intermetallic Ti<sub>2</sub>RhPdGa<sub>2</sub> (space group #187) | DFT-PBEsol | ρλ figure of merit for basal-plane transport 17.02 10⁻¹⁶ Ω m² | ρλ figure of merit for c-axis transport 8.562 10⁻¹⁶ Ω m² | Poisson's ratio (Hill) 0.355 | longitudinal wave speed c<sub>L</sub> in a polycrystal 5.350 km s⁻¹ | speed of sound (shear waves, polycrystal) 2.533 km s⁻¹ | Debye temperature from elastic wave velocities 348.4 K
intermetallic La<sub>3</sub>In<sub>2</sub>Al (space group #164) | DFT-PBEsol | ρλ figure of merit for basal-plane transport 31.12 10⁻¹⁶ Ω m² | ρλ figure of merit for c-axis transport 31.72 10⁻¹⁶ Ω m² | Poisson's ratio (Hill) 0.307 | longitudinal wave speed c<sub>L</sub> in a polycrystal 3.650 km s⁻¹ | speed of sound (shear waves, polycrystal) 1.927 km s⁻¹ | Debye temperature from elastic wave velocities 209.7 K